Simulation summary

1. TlSrF3 (R3c): DFT (r2SCAN) volume of the conventional unit cell (hexagonal axes, Z = 6) 603.0 Å³, volume per atom 20.10 Å³
2. CaYAlO4 (I4mm): DFT (r2SCAN) volume of the conventional unit cell (Z = 2) 156.2 Å³, volume per atom 11.16 Å³
3. Al2GeO5 (Pnnm): hybrid DFT (HSE06) volume of the conventional unit cell (32 atoms) 361.6 Å³
4. Th3NpO4Se4 (I4mm, #107): DFT-PBEsol volume of the conventional unit cell 437.9 Å³, number of formula units Z 2
5. barium manganite (BaMnO3) (P6_3mc, #186): MACE-MPA-0 (machine-learned potential) (remark: not the ground state) volume of the conventional unit cell 146.3 Å³, number of atoms in the cell 10
6. In6P5As (P3m1, #156): DFT-PBE volume of the conventional unit cell (Z = 1) 323.3 Å³, volume per atom 26.94 Å³
7. Eu2NiCuAs2 (P-6m2, #187): DFT (r2SCAN) volume of the conventional unit cell 122.9 Å³, number of atoms in the cell 6, volume per atom 20.49 Å³
8. Li2ZnF4 (C2/m): DFT (r2SCAN) volume of the conventional unit cell 158.5 Å³, number of formula units Z 2, volume per atom 11.32 Å³
9. TiNbCu2 (Pmmm, #47): PET-OMat-S (machine-learned potential) volume of the conventional unit cell (Z = 1) 58.84 Å³
10. In3GaSb4 (Pmm2, #25): MACE-MPA-0 (machine-learned potential) volume of the conventional unit cell (8 atoms) 275.4 Å³
11. Y2Mg3In3 (Pmmm): r2SCAN+rVV10 volume of the conventional unit cell (Z = 1) 190.8 Å³, volume per atom 23.85 Å³
12. CsCdAuS2 (Cmme, #67): vdW-DF2 volume of the conventional unit cell (Z = 4) 635.8 Å³
13. NaLaTi2Se6 (P4/mmm, #123): DFT-PBE volume of the conventional unit cell 251.4 Å³, number of formula units Z 1, volume per atom 25.14 Å³
14. Cd4ZnSe3STe (C2, #5): Stillinger-Weber (force field) volume of the conventional unit cell (20 atoms) 542.7 Å³, volume per atom 27.13 Å³
15. 21R-silicon carbide: DFT-PBEsol volume of the conventional unit cell (hexagonal axes) 434.1 Å³, number of formula units Z 21
16. LaScPd2SnTe (P-4m2, #115): DFT-PBEsol volume of the conventional unit cell (Z = 1) 141.2 Å³